First-principles data

Zr3GeO (Cmcm)
functional: r2SCAN
density of states within about 0.2 eV of the Fermi energy: 0.348 states/eV per atom

Zr2NiAu (No. 99)
functional: HSE06
density of states within about 0.2 eV of the Fermi energy: 0.471 states/eV per atom
⟨v_F⟩: 5.124 10⁵ m/s

(110) ScNi2Zn surface (No. 123), film thickness 4.4 Å
functional: HSE06
remark: doubtful
density of states within about 0.2 eV of the Fermi energy: 0.423 states/eV per atom

YCuSn (P63mc), on the lattice of ZrCuSn
functional: HISS
density of states within about 0.2 eV of the Fermi energy: 0.114 states/eV per atom

Zr3Au (No. 123), using the Nb3Au cell parameters
functional: PBEsol
density of states within about 0.2 eV of the Fermi energy: 1.102 states/eV per atom
⟨v_F⟩: 3.491 10⁵ m/s

MgMoNi2C (P4/mmm)
functional: MVS
density of states within about 0.2 eV of the Fermi energy: 0.640 states/eV per atom
degree of spin polarisation around E_F: -69.01 %
maximum local spin moment: 0.794 μB

In3Se2S2 (No. 12)
functional: LDA
density of states within about 0.2 eV of the Fermi energy: 0.196 states/eV per atom

(001) ScZrGe surface (No. 129), film thickness 22.5 Å
functional: LDA
density of states within about 0.2 eV of the Fermi energy: 0.750 states/eV per atom

Pt3In (No. 139), under uniaxial strain of +2.4% in the [110] direction, other dimensions fixed
functional: r2SCAN
density of states within about 0.2 eV of the Fermi energy: 0.852 states/eV per atom
⟨v_F⟩: 3.502 10⁵ m/s
strain energy E_s: 7.727 meV/atom
axial stress under uniaxial loading (tensile positive): 5.982 GPa

Ta2Si3C5 (P3m1), -2.25% uniaxial strain along [0001], other dimensions held
functional: LDA
density of states within about 0.2 eV of the Fermi energy: 0.287 states/eV per atom

Hf3Pt (No. 223)
functional: PBEsol
density of states within about 0.2 eV of the Fermi energy: 1.087 states/eV per atom

InCuSn (F-43m)
functional: HSEsol
density of states within about 0.2 eV of the Fermi energy: 0.309 states/eV per atom
⟨v_F⟩: 13.15 10⁵ m/s
Hill shear modulus: 27.27 GPa
E_Hill: 72.73 GPa
C11: 112.4 GPa
C12: 52.95 GPa

Ni2Sn3, thin film exposing the (0001) face, ≈12-Å-thick layer
functional: MGGAC
remark: doubtful
density of states within about 0.2 eV of the Fermi energy: 0.444 states/eV per atom

TiRhZn (No. 164)
functional: HSE06
density of states within about 0.2 eV of the Fermi energy: 0.353 states/eV per atom

TiTaFeRh (No. 216)
functional: BLYP
density of states within about 0.2 eV of the Fermi energy: 1.103 states/eV per atom
⟨v_F⟩: 3.184 10⁵ m/s
degree of spin polarisation around E_F: 17.86 %
maximum local spin moment: 1.451 μB

Zr5N4 (R-3m), at 10 GPa
functional: r2SCAN
density of states within about 0.2 eV of the Fermi energy: 0.426 states/eV per atom

NbPd3Zn2 (No. 123)
functional: LDA
density of states within about 0.2 eV of the Fermi energy: 0.395 states/eV per atom

HfNbTa2C4 (No. 10)
functional: HSEsol+SOC
density of states within about 0.2 eV of the Fermi energy: 0.244 states/eV per atom

PtPdSi2 (No. 11), ε_biax = +3.6% in the (010) plane, all other strains zero
functional: optB88-vdW
density of states within about 0.2 eV of the Fermi energy: 0.286 states/eV per atom
strain energy E_s: 37.47 meV/atom
average in-plane stress (tensile positive): 9.695 GPa

IrCo2GeSi2 (P4mm)
functional: LDA+SOC
density of states within about 0.2 eV of the Fermi energy: 0.679 states/eV per atom

(10-10) HgBi2 surface (No. 164), film thickness 3.9 Å
functional: HISS+SOC
density of states within about 0.2 eV of the Fermi energy: 0.457 states/eV per atom

Ag2SnH6 (No. 164)
functional: HSE06
remark: doubtful: it relaxed to a cell whose proportions differ from the given one's by over 8%
density of states within about 0.2 eV of the Fermi energy: 0.054 states/eV per atom
C11: 23.25 GPa
C12: 70.71 GPa
C13: 1.47 GPa
C33: 6.27 GPa
C44: -1.36 GPa

In3N2 (No. 166)
functional: rVV10
density of states within about 0.2 eV of the Fermi energy: 0.170 states/eV per atom
Hill shear modulus: 44.61 GPa
E_Hill: 114.7 GPa
C11: 169.8 GPa
C12: 63.24 GPa
C13: 42.10 GPa

hexagonal diamond Sn, biaxial ε_∥ = -1.5%, (0001) plane
functional: WC
density of states within about 0.2 eV of the Fermi energy: 0.044 states/eV per atom
strain energy E_s: 4.923 meV/atom
average in-plane stress (tensile positive): -1.501 GPa

Pd4Ag3Al (No. 139)
functional: PBEsol
density of states within about 0.2 eV of the Fermi energy: 0.215 states/eV per atom
Hill shear modulus: 46.71 GPa
E_Hill: 127.7 GPa
C11: 216.6 GPa
C12: 108.3 GPa
C13: 152.6 GPa

Ni2Se3 (R-3m)
functional: vdW-DF-cx
density of states within about 0.2 eV of the Fermi energy: 0.611 states/eV per atom

TaVB4 (No. 191), using the ScVB4 cell parameters
functional: HSE06
density of states within about 0.2 eV of the Fermi energy: 0.337 states/eV per atom

VWO5 (Amm2), on the lattice of RuWO5
functional: r2SCAN
density of states within about 0.2 eV of the Fermi energy: 0.248 states/eV per atom
degree of spin polarisation around E_F: 89.44 %
maximum local spin moment: 0.863 μB

LaPd2Ga (R-3m), on the lattice of LaPd2Sn
functional: r2SCAN
density of states within about 0.2 eV of the Fermi energy: 0.547 states/eV per atom
⟨v_F⟩: 5.644 10⁵ m/s
isotropically averaged Drude plasma energy: 5.173 eV
in-plane Drude plasma frequency: 5.884 eV
ħω_p,c: 3.320 eV
directionally averaged resistivity–mean free path product: 12.57 10⁻¹⁶ Ω m²

WV2 (No. 227)
functional: PBEsol
density of states within about 0.2 eV of the Fermi energy: 0.534 states/eV per atom
Hill shear modulus: 100.2 GPa
E_Hill: 265.4 GPa
C11: 395.1 GPa
C12: 181.5 GPa
C44: 95.97 GPa

(110) MnCo5 surface (No. 123), film thickness 5.2 Å
functional: HSE06
density of states within about 0.2 eV of the Fermi energy: 0.156 states/eV per atom
degree of spin polarisation around E_F: -3.44 %
maximum local spin moment: 4.152 μB

ZrNb2C2 (No. 71)
functional: r²SCAN+SOC
density of states within about 0.2 eV of the Fermi energy: 0.296 states/eV per atom